First-principles data

Al4Nb2Hf (I4/mmm)
functional: r²SCAN
density of states at the Fermi level: 0.23 per eV per atom

CaIr2Zn5 (Immm)
functional: r²SCAN
imaginary part of the dielectric constant due to interband transitions at 0.5 eV: 75
imaginary part of the dielectric constant due to interband transitions at 0.75 eV: 29
imaginary part of the dielectric constant due to interband transitions at 1 eV: 19
imaginary part of the dielectric constant due to interband transitions at 1.25 eV: 18
imaginary part of the dielectric constant due to interband transitions at 1.5 eV: 19
imaginary part of the dielectric constant due to interband transitions at 2 eV: 19

IrTlCs2Cl6 (Fm-3m)
functional: vdW-DF3-opt2
calculated Eg (direct): 1.701 eV

Ag2LaGeSi (I4mm)
functional: r²SCAN
spectral position of the reflectivity minimum: 650 nm
reflectance at the dip minimum: 43 %

NaAlHf2O6 (R3)
functional: MACE-MPA-0+D3(BJ) (machine-learned potential)
shear modulus (VRH average): 86.94 GPa
E_Hill: 220.0 GPa
c11: 282.5 GPa
c12: 112.5 GPa
c13: 86.30 GPa
c33: 271.2 GPa

In3Ca (I4/mmm)
functional: r²SCAN
5s orbital population per In atom (occupied states): 1.3
DOS-weighted average of E − EF over occupied In 5s states: -4.93 eV
5p orbital population per In atom (occupied states): 2.1
DOS-weighted average of E − EF over occupied In 5p states: -2.65 eV

Zn3Pt2La (P6/mmm)
functional: r²SCAN
remark: metallic, and in good metals electrons carry most of the heat
electronic thermal conductivity from the Wiedemann–Franz law at 300 K: 57 W/m·K
ratio of bulk modulus to shear modulus: 2.71
longitudinal acoustic velocity: 4.07 km s⁻¹
shear wave velocity: 2.03 km s⁻¹
Debye sound velocity vD: 2.27 km s⁻¹
Debye temperature θD: 258 K
amorphous limit of the lattice thermal conductivity: 0.66 W/m·K

C10H15CaNO9P2(001) surface (P-1), top layer H, then O, from the bulk band edges
functional: r²SCAN+rVV10
surface electron affinity (EA): 3.2 eV

K2UGeO6 (P42/m), electrons
functional: r²SCAN + spin-orbit coupling
remark: The electrons are so heavy that they may hop rather than move in bands, which the calculation assumes
Seebeck coefficient at 600 K and a carrier concentration of 1e+18 cm⁻³: -808 μV/K
Seebeck coefficient at 600 K and a carrier concentration of 1e+19 cm⁻³: -610 μV/K
Seebeck coefficient at 600 K and a carrier concentration of 1e+20 cm⁻³: -411 μV/K
Seebeck coefficient at 600 K and a carrier concentration of 1e+21 cm⁻³: -207 μV/K

NbMn2Si(331) surface (Fm-3m)
functional: r²SCAN+rVV10
workfunction: 4.0 eV

RhNi2Mo (I-4m2)
functional: r²SCAN
principal EFG component Vzz at the Mo site: -0.09 ×10²¹ V/m²
EFG asymmetry (Mo): 0.00
Mo quadrupolar coupling constant CQ (absolute value): 0.049 MHz
highest ν_NQR(Mo): 0.015 MHz
principal EFG component Vzz at the Rh site: -0.05 ×10²¹ V/m²
EFG asymmetry (Rh): 0.00

Na6PoO5 (I4mm)
functional: r²SCAN
density-of-states mass of conduction electrons: 3.3 m_0
conduction band effective density of states Nc at 300 K: 1.5e+20 per cm³
energy offset of the second conduction band from the first: 1.11 eV
effective hole mass: 1.7 m_0
density-of-states mass md* for holes: 2.5 m_0
VB effective density of states at 300 K: 9.8e+19 per cm³